Computed values

When Sn2In2Y [No. 63] is calculated with r2SCAN, the imaginary part of the interband dielectric function at 0.5 eV is 118, the imaginary part of the interband dielectric function at 0.75 eV is 77, the imaginary part of the interband dielectric function at 1 eV is 53, the imaginary part of the interband dielectric function at 1.25 eV is 41, the imaginary part of the interband dielectric function at 1.5 eV is 38 and the imaginary part of the interband dielectric function at 2 eV is 24.
We ran r²SCAN+rVV10 on UYTl2Se4 [No. 10] and found that its valence-band separation E_v1 − E_v2 within the VBM spin channel is 0.20 eV.